First-principles data

crystal	symmetry	functional	calculated energy gap [eV]
tetragonal FeMgP₂Ru	I-4m2	HSE06	0.0